First-principles data

compound & symmetry & functional & result \\
\hline
Ag₅AsSe₄Cl₂ & Amm2 & r2SCAN+rVV10 & barycentre of the filled part of the Se 4p band referenced to the valence band edge E_v -2.88 eV; occupation n_3p per Cl atom 5.6; barycentre of the filled part of the Cl 3p band referenced to the valence band edge E_v -3.36 eV \\
Cs₄PaO₅(110) slab & I4 & r²SCAN & surface energy σ 0.22 J/m2 \\
HgI₂(001) on a CdTe(110) substrate & - & r2SCAN+rVV10 with HSE06 band edges & valence band offset E_v(HgI₂) − E_v(CdTe) -0.923 eV; conduction band offset E_c(HgI₂) − E_c(CdTe) -0.445 eV \\
In₂Zr₆P₃Se₆ & P6₃/m & r²SCAN & atomic volume 23.6 Å3/atom \\
Ti₂SbS₆ & C2/m & r2SCAN+rVV10 & shear elastic modulus 21.1 GPa; E-modulus 53.3 GPa; Poisson coefficient 0.26; ρ_calc 3.57 g/cm³; bulk modulus B 28.5 GPa; elastic anisotropy index Aᵁ 9.2 \\
Zr₆AlSn & P-6m2 & r²SCAN & ⟨q_Bader⟩(Zr) 0.46 e; ⟨q_Bader⟩(Al) -1.09 e; ⟨q_Bader⟩(Sn) -1.66 e \\
NaLiReCl₆ & P-31c & r²SCAN & hole effective mass in the ab plane 5.5 m_e; hole effective mass along [001] 9.9 m_e \\
TiCl₃ & C2/c & r2SCAN+U+rVV10 & a-axis electron effective mass 7.5 m_e; effective mass of electrons along the crystallographic b axis 19 m_e \\